Simulation summary

[PBEsol] Ag₂PdNiO₄ in P2/m, #10: volume of the conventional unit cell = 98.99 Å³, number of atoms in the cell = 8, volume per atom = 12.37 Å³
[r2SCAN] AlBe₄C₂N in P3m1, #156: unit-cell volume (Z = 1) = 61.52 Å³
[PBEsol] Pd7Se2 in P21/c: unit cell volume = 275.6 Å³, number of atoms in the cell = 18, volume per atom = 15.31 Å³
[r2SCAN+rVV10] Cu₂SiTe₃ in Imm2, #44: volume of the conventional unit cell (12 atoms) = 307.7 Å³, volume per atom = 25.64 Å³
[r2SCAN] MnAcGe in Pnma, #62: unit-cell volume = 306.5 Å³, number of atoms in the cell = 12, volume per atom = 25.54 Å³
[HSE06] GaZnMn₄N₂ in P-6m2, #187 (remark: doubtful): unit cell volume = 109.0 Å³, number of formula units Z = 1
[TPSS] Bi₂LiK₂Rb₂Cs in R-3m, #166: unit cell volume (hexagonal axes) = 1052 Å³, number of atoms in the cell = 24
[r2SCAN] Ga₄Pt₉Mn₆ in P-4m2, #115: unit cell volume (Z = 1) = 288.2 Å³
[MACE-MPA-0+D3(BJ) (machine-learned potential)] layered lithium niobite: cell volume = 78.80 Å³, number of formula units Z = 2
[r2SCAN] germanium monoselenide in P6₃/mmc, #194: volume of the conventional unit cell = 90.44 Å³, number of atoms in the cell = 4
[r2SCAN] Y3GaO in Cmcm: unit-cell volume = 421.4 Å³, number of atoms in the cell = 20
[MACE-MPA-0 (machine-learned potential)] potassium iodide in Pm-3m, #221: cell volume V = 82.25 Å³, number of formula units Z = 1